- RbOH·H2O (Cmc21, orthorhombic), self-trapped hole (STH): r2SCAN meta-GGA self-trapping energy EST 1.61 eV, level position above the VBM 3.87 eV, energy cost of the lattice distortion 2.26 eV
- R-niobium(V) oxide (C2/m, monoclinic), self-trapped electron polaron: r2SCAN meta-GGA (remark: no self-trapped carrier was found) self-trapping energy EST 0.00 eV
- potassium μ-oxo-bis(pentachlororuthenate(IV)) (I4/mmm, tetragonal), self-trapped hole (STH): r2SCAN+rVV10 self-trapping energy EST 0.16 eV, level position above the VBM 0.53 eV, energy cost of the lattice distortion 0.37 eV
- Ga1 K6 Na3 Sb4 (P63/mmc, hexagonal), self-trapped hole (STH): r2SCAN+rVV10 self-trapping energy EST 0.09 eV, level position above the VBM 0.54 eV, energy cost of the lattice distortion 0.45 eV